Computed values

When Ac2MgHfTe6 (P21/c) is calculated with r2SCAN+rVV10, the unit cell volume is 658.4 Å³ and the number of atoms in the cell is 20. We ran r2SCAN on LiMnB4 (P6/mmm, #191) and found that its unit cell volume is 50.52 Å³ and its number of atoms in the cell is 6.